Computed values

compound	symmetry	theory	result
Fe3 Mn1 O24 P6 Sb2	No. 1	r2SCAN+U	Bader volume averaged over Mn sites 9.2 Å3; Bader volume averaged over Fe sites 7.8 Å3; Bader volume averaged over Sb sites 19.8 Å3; Bader volume averaged over P sites 2.8 Å3; Bader volume averaged over O sites 15.7 Å3
Ag1 Ba1 In2	No. 166	r2SCAN	Bader volume averaged over Ba sites 31.9 Å3; Bader volume averaged over Ag sites 27.0 Å3; Bader volume averaged over In sites 32.8 Å3
Al4 Ni1 Pd3	No. 123	r2SCAN	Bader volume averaged over Ni sites 18.1 Å3; Bader volume averaged over Pd sites 21.5 Å3; Bader volume averaged over Al sites 6.5 Å3
Ca2 Ga3 Rh1	No. 166	r2SCAN	Bader volume averaged over Ca sites 13.6 Å3; Bader volume averaged over Rh sites 23.9 Å3; Bader volume averaged over Ga sites 20.8 Å3